Simulation summary

Cr2O3 (0001) on MgS (100), fit 2 / r2SCAN+rVV10 / work of separation 0.719 J/m² / shortest interfacial contact distance 2.14 Å / interfacial dipole energy -1.32 eV
Pnma Pd3B(001) on F-43m InSb(110) / r2SCAN+rVV10 (remark: this method failed a lab check: work of separation) / work of separation 1.60 J/m²
FePt (100) on hexagonal BN (0001) / r2SCAN+rVV10 (remark: this method failed a lab check: work of separation) / work of separation 0.704 J/m²
TiAl (101)/HfO2 (110) (polar orthorhombic hafnia type) / r2SCAN+rVV10 (remark: this method failed a lab check: a work of adhesion's change between two substrates) / work of separation 1.93 J/m² / interfacial work of adhesion (bounded above by 2γ of the metal) 1.93 J/m² / equilibrium contact angle 93.3 °
VIr3 (100) on Sr2Ta2O7 (010) / r2SCAN+rVV10 (remark: this method failed a lab check: work of separation) / work of separation 1.59 J/m²
Au (111) on CdBr2 (0001) [4H polytype] / r2SCAN+rVV10 (remark: this method failed a lab check: work of separation) / work of separation 0.37 J/m²
TiAl (101)/β-NaFeO2-type LiGaO2 (010) / r2SCAN+rVV10 (remark: this method failed its lab check) / work of separation 2.11 J/m² / interfacial work of adhesion (bounded above by 2γ of the metal) 2.11 J/m² / equilibrium contact angle 88 °
InSiTe3 (0001) on Y3TaO7 (110) / r2SCAN+rVV10 / work of separation 0.650 J/m² / shortest interfacial contact distance 1.62 Å / interfacial dipole energy 0.452 eV
YZn (110) on AgAlTe2 (110) / r2SCAN+rVV10 (remark: this method failed a lab check: work of separation) / work of separation 1.61 J/m²
Co (0001)/Si3N4 (0001) (β-silicon nitride type) / r2SCAN+rVV10 (remark: this method failed its lab check) / work of separation 2.44 J/m² / interfacial work of adhesion (bounded above by 2γ of the metal) 2.44 J/m² / equilibrium contact angle 92 °
P21/c NdSe2(100) on Fd-3m Ge(110), fit 2 / r2SCAN+rVV10 / work of separation 0.746 J/m² / shortest interfacial contact distance 2.56 Å / interfacial dipole energy 0.265 eV
BaCu2O2 (001) on cubic BN (100) / r2SCAN+rVV10 / work of separation 2.38 J/m² / shortest interfacial contact distance 1.39 Å / interfacial dipole energy -2.36 eV